Calculated properties

tetragonal Cr7V (I4/mmm)
functional: HSE06
lowest zone-centre optic mode frequency (negative when imaginary): 200.2 cm⁻¹

trigonal Cl6CrNiRb (P312)
functional: r²SCAN+U+rVV10
in-plane (ab) electron effective mass: 18 m_0
conduction-band effective mass along c: 14 m_0

tetragonal aluminum nitride (P42/mnm), interstitial Al (Al_i)
functional: r²SCAN with HSE06 band edges
number of unpaired electrons (q = +3): 0.00
number of unpaired electrons (q = +2): 1
number of unpaired electrons (q = +1): 0.00
number of unpaired electrons (q = 0): 1
number of unpaired electrons (q = -1): 0.00

MgWRh2 (P4/mmm)
functional: r2SCAN
lowest zone-centre optic mode frequency (negative when imaginary): 134.3 cm⁻¹

hexagonal GaO3Rh (P63/mmc)
functional: r2SCAN
calculated smallest direct gap: 2.10 eV

KBe4(BO3)3 (P2/c)
functional: r2SCAN
mean Bader effective charge QB of K: 0.87 e
mean Bader effective charge QB of Be: 1.76 e
mean Bader effective charge QB of B: 2.42 e
mean Bader effective charge QB of O: -1.69 e

orthorhombic Ag2Cr3NbS8 (P2221)
functional: r2SCAN
average Bader volume of Ag: 20.8 Å³
average Bader volume of Cr: 10.0 Å³
average Bader volume of Nb: 12.1 Å³
average Bader volume of S: 23.3 Å³

monoclinic Bi2S4Sb4Te5 (Cm), atomically thin sheet, 2L
functional: r²SCAN+D3(BJ)
cleavage energy: 0.3 J/m2